First-principles data

## CaW4C4 in I4/m, spin-orbit: if heavy
the Boltzmann equation for a metal (on r²SCAN's electron-phonon coupling, with PBEsol's spin-orbit correction) results
r2SCAN electron-phonon resistivity at 300 K, SOC-corrected where applicable: 148.67 micro-ohm cm
phonon-limited resistivity at 300 K along the most conductive direction (r2SCAN, with any spin-orbit correction): 117.64 micro-ohm cm
resistivity along the most resistive direction divided by that along the least resistive (r²SCAN, any spin-orbit correction included): 1.46
conduction-electron mean free path at 300 K calculated with r2SCAN plus any correction for spin-orbit interaction: 1.4 nm
Drude momentum relaxation time of electrons at 300 K in r2SCAN, with any spin-orbit coupling correction included: 3.3 fs
300 K resistivity of 8-nm-wide square nanowires from r2SCAN, corrected for spin-orbit interaction where applicable: 128.8 micro-ohm cm

## MgMo2N3 in P6_3/mmc, spin-orbit: if heavy
phonons alone in r²SCAN, at 300 K results
r2SCAN electron-phonon resistivity at 300 K, SOC-corrected where applicable: 28.44 micro-ohm cm
conduction-electron mean free path at 300 K calculated with r2SCAN plus any correction for spin-orbit interaction: 6.7 nm

## Mg2InB2 in P6_3/mmc, spin-orbit: if heavy
phonons alone in r²SCAN, at 300 K results
r2SCAN electron-phonon resistivity at 300 K, SOC-corrected where applicable: 11.92 micro-ohm cm
conduction-electron mean free path at 300 K calculated with r2SCAN plus any correction for spin-orbit interaction: 13.9 nm